Simulation summary

r2SCAN+SOC predicts that rubidium niobate (RbNbO3) [P4mm, #99] has a valence spin splitting of 0.00 meV and a conduction spin splitting of 0.00 meV.
r2SCAN+SOC gives TiPtSi [Pnma] (remark: The undoped crystal's own electrons and holes change the coefficient by 10 μV/K or more up to 10²¹ per cm³ at 300 K, up to 10²¹ at 600 K and up to 10²¹ at 900 K, and the second set's often at heavier doping and lower temperature too. Those values hang on the overlap, and on giving electrons and holes the same relaxation time. HSE06 gives these bands no gap) a undoped conductivity over relaxation time (a, 300 K) of 15 ×10¹⁸ per Ω m s, a undoped conductivity over relaxation time (a, 600 K) of 19 ×10¹⁸ per Ω m s, a undoped conductivity over relaxation time (a, 900 K) of 25 ×10¹⁸ per Ω m s, a undoped conductivity over relaxation time (b, 300 K) of 25 ×10¹⁸ per Ω m s, a undoped conductivity over relaxation time (b, 600 K) of 34 ×10¹⁸ per Ω m s and a undoped conductivity over relaxation time (b, 900 K) of 44 ×10¹⁸ per Ω m s.